Compound & Space group & Case & Method & Remark & Surface ionization energy [eV] \\
\hline
cubic Cd8 Se1 Te7 & F-43m & (100) facet, half a layer of Cd termination above 4 Te, from the bulk band edges & r²SCAN+rVV10 & - & 5.3 \\
triclinic C18H12F4MnN2O6 & P-1 & (10-1) facet, H (out of CH) termination above HO2F (out of CH2O2F), F (out of CNF), C and 2 C, from the bulk band edges & HSE & - & 6.5 \\
orthorhombic Ag3 P1 S4 & Pmn2_1 & (110) facet, Ag termination above AgS2, from the bulk band edges & r²SCAN & - & 5.5 \\
ZnAl2Se4 & I-4 & (110) surface, ending in half a plane of AlSe2 over ZnAlSe2, from the bulk band edges & r²SCAN & - & 6.9 \\
monoclinic Ga1 O6 Ru1 Sr2 & C2/m & (010) facet & r²SCAN & - & 5.2 \\
monoclinic Bi14 Mo5 O36 & C2 & (100) facet, O termination above Bi, O and MoO2, from the bulk band edges & r²SCAN & - & 6.6 \\
monoclinic Mg2 O7 V2 & C2/c & (001) facet, Mg termination above O, from the bulk band edges & HSE & - & 8.7 \\
monoclinic Ge1 Mg1 O8 P2 & C2/m & (10-1) facet, O termination above 3 O, from the bulk band edges & HSE & - & 9.7 \\
GdVO3 & Pnma & (001) surface, 10.5 Å film & HSE & not the ground state & 4.2 \\
trigonal Cs1 O8 P2 Sb1 & P-3 & (0001) facet, half a layer of Cs termination above O, from the bulk band edges & HSE & - & 6.7 \\
tetragonal F6 Mn4 O1 & P4_2/nmc & (100) facet, 2 F termination above 2 Mn, from the bulk band edges & r²SCAN+U & - & 5.4 \\
orthorhombic F4 K1 Pr1 & Pnma & (101) facet, F termination above half a layer of F, K, half a layer of F and Pr, from the bulk band edges & r²SCAN & 4f levels left out & 8.3 \\
AlVO4 & P-1 & (001) surface, ending in 3 O over Al, from the bulk band edges & r²SCAN & - & 8.1 \\
tetragonal KBH4 & - & (001) facet, 9.8 Å thick film & LDA & - & 6.7 \\
monoclinic Co1 O6 Re1 Sr2 & P2_1/c & (010) facet, 11.0 Å thick film & r²SCAN & not the ground state; doubtful & 4.5 \\
BaAu2SnS4 & C2221 & (001) surface, ending in half a plane of Ba over S, from the bulk band edges & r²SCAN+rVV10 & - & 3.9 \\